Task: estimate the r2SCAN result for Ba2Au2Al6Ge3 [I4mm].
Answer: bulk resistivity times mean free path along the axis where the product is largest 240 ×10⁻¹⁶ Ω m²

Task: estimate the r2SCAN result for SrCaAu2Zn2 [P-3m1].
Answer: out-of-plane (c-axis) ρλ product 38.07 10⁻¹⁶ Ω m²

Q: What does r2SCAN give for tetragonal Ti2CoNiRh2Al2 [P-4m2, no. 115]?
A: The Co quadrupolar coupling constant C_Q (absolute value) is 0.687 MHz, the highest pure quadrupole resonance frequency of cobalt is 0.147 MHz, the Al-site V_zz is -0.09 ×10²¹ V/m², the Al quadrupolar asymmetry parameter η_Q is 0.89, the Al quadrupolar coupling constant C_Q (absolute value) is 0.320 MHz and the highest pure quadrupole resonance frequency of aluminum is 0.086 MHz.

Q: What does r2SCAN give for monoclinic Ag2B2SeS3 [C2, no. 5]?
A: The wavenumber of the most intense Raman band is 537 cm-1, the area fraction of the most intense Raman line in per cent is 38, the absolute Raman scattering efficiency of the strongest line is 860 ×10⁻⁹ per cm per sr, the Raman scattering efficiency integrated over the whole spectrum is 2300 ×10⁻⁹ per cm per sr and the ⟨ε_∞⟩ is 7.42.